Calculated properties

| compound | space group | theory | result |
|---|---|---|---|
| tetragonal In2SnS | #122 | PET-OMAD-S (machine-learned potential) | cell volume V (Z = 4) 488.2 Å³ |
| monoclinic Cd4ZnHgS3Te3 | #8 | Stillinger-Weber (force field) | volume of the unit cell 673.3 Å³; number of atoms in the cell 24 |
| orthorhombic Ti3CN2 | #71 | PET-MAD-S 1.6 (machine-learned potential) | conventional cell volume 117.4 Å³; number of atoms in the cell 12 |
| monoclinic ordered InP0.5As0.25Sb0.25 | #6 | DFT-r2SCAN | unit cell volume (8 atoms) 229.7 Å³; volume per atom 28.71 Å³ |
| Cd3ZnO4 | R3m | DFT-r2SCAN | unit cell volume (hexagonal axes) 362.1 Å³; number of formula units Z 3 |
| tetragonal ZrIr2Zn | #123 | r2SCAN+SOC | volume of the conventional unit cell (Z = 1) 62.04 Å³ |
| cubic MnCoRhSb | #216 | DFT-r2SCAN | unit cell volume (16 atoms) 234.7 Å³ |
| DyLuS3 | R32 | DFT-r2SCAN | cell volume V (hexagonal axes, 30 atoms) 736.5 Å³ |